Simulation summary

formula	method	remark	relative formation volume ΔVf/V_elements [%]	heat of formation [eV/atom]	energy above competing phases [eV/atom]
CuSn with 1/10 of the Cu sublattice occupied by Zn and 2/10 of the Sn sublattice by Al	r²SCAN	it fails the test of stability	-2.26	-0.0362	0.068